First-principles data

O$_{13}$Pb$_4$Sb$_2$Sn$_2$ (Imm2)
functional: DFT-r2SCAN
number of electrons in occupied 5p states per Sn atom: 0.9
mean energy of the filled tin 5p states measured from the valence band edge: -4.06 eV
number of electrons in occupied 5s states per Sb atom: 0.7
mean energy of the filled antimony 5s states measured from the valence band edge: -8.35 eV
number of electrons in occupied 5p states per Sb atom: 1.1
mean energy of the filled antimony 5p states measured from the valence band edge: -4.87 eV

Br$_3$SbSrYb$_2$ (P4/mmm)
functional: r2SCAN+rVV10
number of electrons in occupied 5p states per Sb atom: 4.3
mean energy of the filled antimony 5p states measured from the valence band edge: -2.61 eV
number of electrons in occupied 4p states per Br atom: 5.5
mean energy of the filled bromine 4p states measured from the valence band edge: -5.45 eV

CuGa$_2$SrZn (I$\bar{4}$m2)
functional: DFT-r2SCAN
number of electrons in occupied 4p states per Ga atom: 2.9
gallium 4p band centre (filled states only, Fermi level at zero): -2.32 eV

Ta14NbIr (Cmmm)
functional: DFT-r2SCAN
number of electrons in occupied 5d states per Ta atom: 4.0
tantalum 5d band centre (filled states only, Fermi level at zero): -1.84 eV
number of electrons in occupied 4d states per Nb atom: 4.4
niobium 4d band centre (filled states only, Fermi level at zero): -1.78 eV
number of electrons in occupied 5d states per Ir atom: 7.8
iridium 5d band centre (filled states only, Fermi level at zero): -3.58 eV

Y2Au12Si7 (P-3)
functional: DFT-r2SCAN
number of electrons in occupied 4d states per Y atom: 2.1
yttrium 4d band centre (filled states only, Fermi level at zero): -3.12 eV
number of electrons in occupied 5d states per Au atom: 9.6
gold 5d band centre (filled states only, Fermi level at zero): -5.57 eV
number of electrons in occupied 3p states per Si atom: 3.1
silicon 3p band centre (filled states only, Fermi level at zero): -4.42 eV

Au$_2$CaIn (Fm$\bar{3}$m)
functional: DFT-r2SCAN
number of electrons in occupied 5d states per Au atom: 9.8
gold 5d band centre (filled states only, Fermi level at zero): -4.59 eV
number of electrons in occupied 5s states per In atom: 1.5
indium 5s band centre (filled states only, Fermi level at zero): -5.47 eV
number of electrons in occupied 5p states per In atom: 2.6
indium 5p band centre (filled states only, Fermi level at zero): -3.01 eV

CCo$_6$Ti$_2$ (Fm$\bar{3}$m)
functional: DFT-r2SCAN
number of electrons in occupied 3d states per Ti atom: 2.9
titanium 3d band centre (filled states only, Fermi level at zero): -2.85 eV
number of electrons in occupied 3d states per Co atom: 7.9
cobalt 3d band centre (filled states only, Fermi level at zero): -2.35 eV
number of electrons in occupied 2p states per C atom: 3.4
carbon 2p band centre (filled states only, Fermi level at zero): -6.44 eV

CoO$_6$Pt$_3$ (Cmmm)
functional: r2SCAN+U
number of electrons in occupied 3d states per Co atom: 7.2
mean energy of the filled cobalt 3d states measured from the valence band edge: -4.03 eV
number of electrons in occupied 5d states per Pt atom: 7.9
mean energy of the filled platinum 5d states measured from the valence band edge: -4.17 eV
number of electrons in occupied 2p states per O atom: 4.9
mean energy of the filled oxygen 2p states measured from the valence band edge: -5.50 eV